When Bi4Te [Cm, No. 8] is calculated with r²SCAN, intrinsic part, bands filled at 300 K, the spin Hall conductivity in r2SCAN is 619 ħ/e S/cm and the spin Hall conductivity in r2SCAN with the spin along its own flow is 293 ħ/e S/cm. When SrGaGe [P63/mmc, No. 194] is calculated with r²SCAN, intrinsic part, bands filled at 300 K, the spin Hall conductivity in r2SCAN is 17 ħ/e S/cm.